When LaScNi2 (space group R-3m, rhombohedral) is calculated with r2SCAN, the C_abs/V of a small sphere in water (400–700 nm) is 18 μm²/μm³ and the C_abs/V of a small sphere in water (700–1350 nm) is 4.9 μm²/μm³.

When SrTiSi3O9 (space group P-6c2, hexagonal) (600 K) is calculated with r2SCAN, the phononic part of the thermal conductivity is 2.0 W/mK, the lattice thermal conductivity without isotope scattering is 2.0 W/mK, the lattice thermal conductivity at a grain size of 100 nm is 1.9 W/mK, the lattice contribution to the thermal diffusivity is 0.71 mm²/s, the volumetric specific heat at constant volume is 2.79 MJ/(m³ K) and the specific-heat-weighted anharmonic phonon linewidth in percent of frequency is 4.5.

We ran r2SCAN on V3C2 (space group R-3c, rhombohedral) and found that its maximum phonon energy is 89 meV.

We ran PBEsol on Y2Co4AlGa3 (space group Amm2, orthorhombic) and found that its softest optical mode frequency at q = 0 (negative if unstable) is 70.48 cm⁻¹.

When Y3NiZn2Al3 (space group P-62m, hexagonal) is calculated with HSE06, the calculated bandgap energy is 0.00 eV.

We ran r2SCAN with HSE06 band edges on K_Ba in Ba2LaBiO6 (space group C2/m, monoclinic) (optimal growth conditions for forming the defect) (remark: further charges may be stable) and found that its formation energy (charge -1, Fermi level at VBM) is 2.25 eV.

We ran r2SCAN on TaNbPd (space group I4mm) and found that its reflectivity for light of wavelength 450 nm is 57 %, its reflectivity for light of wavelength 550 nm is 60 %, its reflectivity for light of wavelength 633 nm is 63 % and its reflectivity for light of wavelength 650 nm is 63 %.

When Zr_La in La2MoO6 (space group I4_1/acd, tetragonal) (optimal growth conditions for forming the defect) is calculated with r2SCAN with HSE06 band edges (remark: further charges may be stable), the formation energy (charge +1, Fermi level at VBM) is -1.92 eV and the formation energy (charge 0, Fermi level at VBM) is 1.04 eV.

When Ca2NiAl4Sn2 (space group I4/mmm) is calculated with r2SCAN, the free-carrier plasma frequency is 2.44 eV, the rms band velocity at the Fermi level is 3.84 ×10⁵ m/s, the bulk resistivity × electron mean free path is 35.8 ×10⁻¹⁶ Ω m², the lowest Drude plasma frequency is 1.84 eV, the highest plasma frequency ω_p in any direction is 2.69 eV and the figure of merit ρλ along the optimal transport axis is 30.3 ×10⁻¹⁶ Ω m².

We ran r2SCAN+rVV10 with HSE06 band edges on Se_Cd in Cd4SeS3 (space group Pmn2_1, orthorhombic) (4b position, fractional coordinates 0.24, 0.66, 0.98) (remark: further charges may be stable) and found that its unpaired-spin count for q = +2 is 0.00, its unpaired-spin count for q = +1 is 1, its unpaired-spin count for q = 0 is 0.00 and its unpaired-spin count for q = -2 is 0.00.

When Zr2PtP (space group P2_1/m, monoclinic) is calculated with r2SCAN, the C_abs/V of a small sphere in water (400–700 nm) is 12 μm²/μm³ and the C_abs/V of a small sphere in water (700–1350 nm) is 6.2 μm²/μm³.

When Ba2Ag2HfSe5 (space group C2/m, monoclinic) is calculated with HSE06 with spin–orbit coupling, the n_i(600 K) is 8.7e+15 cm^-3 and the n_i(900 K) is 2.8e+17 cm^-3.

We ran r2SCAN with HSE06 band edges on H_i in Li5La5Si4N12 (space group P-4b2, tetragonal) (remark: further charges may be stable) and found that its (−/+) thermodynamic transition level above the valence band edge is 2.39 eV and its (−/+) thermodynamic transition level below the conduction band edge is 1.15 eV.

We ran HSE06 with spin–orbit coupling on BaPb (space group Cmcm, orthorhombic) and found that its S (undoped, τ ∝ 1/DOS, 300 K) is 2 μV/K, its S (undoped, τ ∝ 1/DOS, 600 K) is 12 μV/K and its S (undoped, τ ∝ 1/DOS, 900 K) is 23 μV/K.

We ran r2SCAN+rVV10 on Ba3In2Sb4 (space group C2/c, monoclinic) and found that its electron effective mass along b is 0.24 m_e, its electron mass 19° off the a-axis is 0.54 m_e and its electron mass 19° off the ab-plane normal is 0.80 m_e.

We ran r2SCAN on Pd6ZnIn5 (space group Immm, orthorhombic) (remark: metallic, and in good metals electrons carry most of the heat) and found that its Pugh's ductility index (B/G) is 3.89, its longitudinal speed of sound is 4.16 km s⁻¹, its transverse acoustic velocity is 1.82 km s⁻¹, its Debye-averaged speed of sound is 2.06 km s⁻¹, its Debye characteristic temperature is 239 K and its κ_min is 0.66 W/mK.